Computed values

crystal & space group & functional & remark & result \\
\hline
calcium nickel copper arsenide Ca$_{6}$NiCu$_{5}$As$_{6}$ & P$\bar{6}$2m & HSE06 & - & cell volume V (18 atoms) 359.8 Å³ \\
CaZn2Al2 & I4/mmm & SG4 & - & volume of the conventional unit cell 187.6 Å³; number of atoms in the cell 10 \\
VCu$_{3}$S$_{3}$Te & R3m & optB88-vdW & - & volume of the conventional unit cell (hexagonal axes, Z = 3) 513.5 Å³ \\
BaSrO2 & P4/mmm & r2SCAN & - & cell volume V 77.52 Å³; number of formula units Z 1 \\
lithium zinc tungsten oxide Li$_{2}$ZnW$_{2}$O$_{8}$ & P$\bar{1}$ & r2SCAN & - & conventional cell volume (13 atoms) 135.8 Å³ \\
BiSbSeTe$_{2}$ & P2/m & r2SCAN+D3(BJ) & - & unit cell volume (Z = 2) 319.8 Å³ \\
InAlSb2 & P-4m2 & PBE & - & unit cell volume 133.4 Å³; number of formula units Z 1 \\
PdMg3 & Pm-3m & LAK & - & unit-cell volume (Z = 1) 74.45 Å³ \\
vanadium cobalt phosphide VCoP$_{2}$ & P$\bar{3}$m1 & r2SCAN & - & conventional cell volume (Z = 1) 51.84 Å³ \\
intermetallic LuAl$_{4}$ & Imma & r2SCAN & - & volume of the conventional unit cell 359.0 Å³; number of formula units Z 4; volume per atom 17.95 Å³ \\
tin tungsten oxide SnWO$_{5}$ & Cm & PET-OMat-S (machine-learned potential) & doubtful & cell volume V (14 atoms) 204.0 Å³; volume per atom 14.57 Å³ \\
demicheleite-(Cl) (BiSCl) & - & PBE0 & it relaxed far from the starting structure & cell volume 344.6 Å³; number of atoms in the cell 12 \\
Sn$_{2}$CO$_{2}$ & I$\bar{4}$m2 & PBE+D3(BJ) & - & unit cell volume (Z = 2) 144.8 Å³; volume per atom 14.48 Å³ \\
sodium calcium manganese selenide Na$_{5}$Ca$_{3}$Mn$_{2}$Se$_{10}$ & C2/m & r2SCAN & - & unit cell volume (40 atoms) 958.0 Å³ \\
lead zirconium titanium oxide Pb$_{2}$ZrTiO$_{6}$ & I4mm & PBE & - & volume of the conventional unit cell 278.9 Å³; number of atoms in the cell 20 \\
manganese ruthenium oxide MnRu$_{2}$O$_{4}$ & I4$_{1}$md & r2SCAN+U & - & conventional cell volume 313.9 Å³; number of atoms in the cell 28; volume per atom 11.21 Å³ \\
lanthanum nickel silicide LaNiSi & I4$_{1}$md & PBE & - & volume of the unit cell 248.4 Å³; number of formula units Z 4 \\
potassium sodium mercury fluoride KNaHg$_{2}$F$_{6}$ & Pmc2$_{1}$ & r2SCAN & - & cell volume V 320.2 Å³; number of formula units Z 2 \\
intermetallic Ti$_{3}$Ni & Pm$\bar{3}$n & r2SCAN & - & volume of the conventional unit cell (Z = 2) 118.9 Å³; volume per atom 14.86 Å³ \\
intermetallic LaPdHg & P$\bar{6}$2m & r2SCAN+D3(BJ)-ATM & - & cell volume 211.4 Å³; number of atoms in the cell 9; volume per atom 23.49 Å³ \\
tungsten molybdenum germanide WMo$_{2}$Ge$_{6}$ & Immm & r2SCAN & - & volume of the conventional unit cell 270.8 Å³; number of atoms in the cell 18 \\
Ge$_{2}$In$_{2}$O$_{5}$ & P$\bar{3}$m1 & r2SCAN+rVV10 & - & unit cell volume (Z = 1) 119.5 Å³ \\
lutetium scandium vanadium germanide LuScV$_{2}$Ge$_{2}$ & I4mm & r2SCAN & - & unit cell volume 222.5 Å³; number of atoms in the cell 12; volume per atom 18.54 Å³ \\
intermetallic NiCu & Fdd2 & MACE-MPA-0 (machine-learned potential) & - & unit cell volume 364.2 Å³; number of atoms in the cell 32 \\
intermetallic Ag$_{5}$PdSn$_{2}$ & Pmm2 & SevenNet-l3i5 (machine-learned potential) & - & volume of the conventional unit cell 151.0 Å³; number of atoms in the cell 8 \\
antifluorite Li$_{2}$O & - & r2SCAN & - & unit cell volume 95.64 Å³; number of formula units Z 4 \\
cubic CeRu₄P₁₂ & Im-3, #204 & vdW-DF-cx & - & conventional cell volume 519.2 Å³; number of formula units Z 2 \\
indium silicide InSi & Cmcm & r2SCAN & - & cell volume V (8 atoms) 177.3 Å³ \\
iridium platinum germanide Ir$_{2}$PtGe$_{4}$ & C2/m & PBEsol & - & cell volume (14 atoms) 247.2 Å³ \\
barium platinum chloride BaPtCl$_{6}$ & R$\bar{3}$ & r2SCAN & - & conventional cell volume (hexagonal axes, Z = 3) 668.9 Å³; volume per atom 27.87 Å³ \\
SbS$_{2}$ & C2/m & r2SCAN+rVV10 & - & volume of the unit cell 279.4 Å³; number of atoms in the cell 12 \\
PbSiAs2 & R3m & PET-OMat-S+D3(BJ) (machine-learned potential) & - & volume of the unit cell (hexagonal axes, Z = 3) 342.3 Å³ \\